Computed values

## ZrV2Te6 (zirconium vanadium telluride) (C2/m, No. 12)
r2SCAN+rVV10 results
field gradient Vzz (Zr): -5.71 ×10²¹ V/m²
field gradient's asymmetry (Zr): 0.65
quadrupole coupling size (Zr): 24.3 MHz
highest NQR line (Zr): 6.81 MHz
field gradient Vzz (V): 4.36 ×10²¹ V/m²
field gradient's asymmetry (V): 0.85

## TlLuTe2 (R-3m), at 300 K
r2SCAN+rVV10 results
frequency below which heat is carried in 100 nm grains (50%): 33 cm-1
frequency below which heat is carried in 100 nm grains (90%): 114 cm-1

## intermetallic HfRuIrZn (Pmmm, No. 47)
DFT (r2SCAN) results
elastic constant (C11): 268 GPa
elastic constant (C12): 176 GPa
elastic constant (C13): 217 GPa
elastic constant (C22): 307 GPa
elastic constant (C23): 140 GPa
elastic constant (C33): 305 GPa

## MgGeO3 (magnesium metagermanate) (C2/m, No. 12)
DFT-PBEsol results
hole mass (harmonic mean over directions): 2.878 m_e
shear modulus (Hill average): 71.07 GPa
Young's modulus (Hill average): 179.8 GPa
Poisson's ratio (Hill average): 0.265
longitudinal speed of sound in a polycrystal: 7.086 km/s
expt.: MgGeO3 (ilmenite structure, R-3): longitudinal speed of sound 7.97 km/s (polycrystal)

## Ba2GaTaO6 (barium gallium tantalum oxide) (Fm-3m, No. 225)
r2SCAN+D3(BJ)-ATM results
lowest optical phonon at the zone centre (negative if imaginary): 133.3 cm⁻¹
mean electronic relative permittivity: 4.496
long-wavelength refractive index (mean over directions): 2.120
birefringence (extraordinary less ordinary index): 0.000

## Ru(10-10) grown on Sr2ZnN2(110)
r2SCAN+rVV10 results
remark: this method failed a lab check: work of separation
work of separation: 2.33 J/m²

## K3Sr(BO3)2 (P-3m1, No. 164)
DFT (r2SCAN) results
field gradient Vzz (Sr): -2.34 ×10²¹ V/m²
field gradient's asymmetry (Sr): 0.00
quadrupole coupling size (Sr): 17.3 MHz
highest NQR line (Sr): 2.88 MHz
field gradient Vzz (B): 2.69 ×10²¹ V/m²
field gradient's asymmetry (B): 0.00

## intermetallic VAu2 (I4/mmm, No. 139)
HISS results
remark: not the ground state; doubtful
bulk modulus: 109 GPa

## BaN2F (Pmmn, No. 59)
hybrid DFT (HSE06) results
calculated band gap: 0.20 eV

## YAlO3 (Imma)
DFT (r2SCAN) results
density: 5.38 g/cm³
energy above competing phases: 25 meV/atom
cohesive energy: 6.86 eV/atom
expt.: YAlO3 (perovskite, Pnma): density 5.37 g/cm³ (single crystal)

## L12 NbRu3 (Pm-3m, No. 221)
DFT (r2SCAN) results
bulk modulus: 288 GPa

## K3Cu2CoF9 (potassium copper cobalt fluoride) (P4/mmm, No. 123)
r2SCAN+U results
field gradient Vzz (Cu): 32.1 ×10²¹ V/m²
field gradient's asymmetry (Cu): 0.00
quadrupole coupling size (Cu): 171 MHz
highest NQR line (Cu): 85.3 MHz
field gradient Vzz (Co): 9.41 ×10²¹ V/m²
field gradient's asymmetry (Co): 0.05

## intermetallic LaNiAl2 (Cmcm, No. 63)
DFT (r2SCAN) results
quadrupole coupling size (Ni): 8.79 MHz
highest NQR line (Ni): 4.81 MHz
field gradient Vzz (Al): 2.10 ×10²¹ V/m²
field gradient's asymmetry (Al): 0.17
quadrupole coupling size (Al): 7.43 MHz
highest NQR line (Al): 2.22 MHz

## ordered In0.2Sc0.8N (I4/m, No. 87)
DFT-PBEsol results
elastic constant C13: 120.4 GPa
elastic constant C33: 377.4 GPa
elastic constant C44: 153.9 GPa
Poisson's ratio (Hill average): 0.219
longitudinal speed of sound in a polycrystal: 8.639 km/s
transverse speed of sound in a polycrystal: 5.181 km/s

## Y3Ga4Ge2 (P-62m)
DFT (r2SCAN) results
mean Bader basin volume (Y): 16.3 Å³
mean Bader basin volume (Ga): 20.3 Å³
mean Bader basin volume (Ge): 26.3 Å³

## Hf2SnS6 (hafnium tin sulfide) (C2/m, No. 12)
r2SCAN+rVV10 results
mean distance from Hf to its 6 nearest neighbours: 2.549 Å